DFT results

Pd2PtGa (P4/mbm)
functional: r²SCAN
unit cell volume: 118.3 Å³
number of formula units Z: 2

BNbV (#156)
functional: PBE
unit cell volume (3 atoms): 39.58 Å³

Co2NiSi6 (#71)
functional: CHGNet 0.3.0 (machine-learned potential)
unit cell volume: 232.7 Å³
number of formula units Z: 2
volume per atom: 12.93 Å³

Hf7O16W (#1)
functional: r²SCAN
unit cell volume (Z = 1): 264.7 Å³
volume per atom: 11.03 Å³

Ca2CdZnSe4 (R3m)
functional: PBEsol
unit cell volume (hexagonal axes): 708.3 Å³
number of formula units Z: 3
volume per atom: 29.51 Å³

NbW2Mo9 (Immm)
functional: PBEsol
unit cell volume (24 atoms): 373.2 Å³

Au3CaPd2 (#191)
functional: r²SCAN
unit cell volume (Z = 1): 117.3 Å³

SnGeSeTe (Pmn21)
functional: optB88-vdW
unit cell volume: 241.4 Å³
number of formula units Z: 2
volume per atom: 30.18 Å³

La3Mg4Si4 (Immm)
functional: r²SCAN
unit cell volume: 501.8 Å³
number of atoms in the cell: 22
volume per atom: 22.81 Å³

WN (P63/mmc)
functional: PBEsol
unit cell volume (8 atoms): 79.85 Å³

Cu3Au-type Ir3Ta
functional: r²SCAN
unit cell volume: 59.54 Å³
number of atoms in the cell: 4

BCu2GaS2Se2 (#40)
functional: PET-MAD-S 1.6 (machine-learned potential)
unit cell volume: 571.4 Å³
number of atoms in the cell: 32

Pb5S2Se2Te (#166)
functional: PBEsol
unit cell volume (hexagonal axes): 846.1 Å³
number of formula units Z: 3
volume per atom: 28.20 Å³

Al2As2InN (#71)
functional: r²SCAN
remark: doubtful: it relaxed to a cell whose proportions differ from the given one's by over 8%
unit cell volume: 191.6 Å³
number of formula units Z: 2

HfZrW2N4O4 (P1)
functional: PBEsol
unit cell volume: 129.9 Å³
number of atoms in the cell: 12

Ti(SeO3)2 (P21/c)
functional: r²SCAN
unit cell volume: 254.0 Å³
number of formula units Z: 2

CoFe3Ni2 (#156)
functional: PET-OMat-S (machine-learned potential)
unit cell volume: 67.90 Å³
number of formula units Z: 1
volume per atom: 11.32 Å³

GePd2Pt2 (#6)
functional: PBEsol
unit cell volume (5 atoms): 78.24 Å³

C2CuGaTi4 (#187)
functional: PBEsol
unit cell volume (8 atoms): 103.8 Å³
volume per atom: 12.97 Å³

BaNbO6SrZr (#216)
functional: r²SCAN+rVV10
unit cell volume: 556.0 Å³
number of formula units Z: 4

AlCuHg2Te4 (#82)
functional: r²SCAN
unit cell volume: 497.9 Å³
number of formula units Z: 2

CdS (#152)
functional: r²SCAN
remark: doubtful
unit cell volume (Z = 3): 134.7 Å³

AgCo4Ti5 (#123)
functional: EAM (force field)
remark: doubtful: it relaxed to a cell whose proportions differ from the given one's by over 8%
unit cell volume (Z = 1): 149.1 Å³

cubic O2Ti (#225)
functional: PBEsol
unit cell volume: 109.7 Å³
number of formula units Z: 4
volume per atom: 9.145 Å³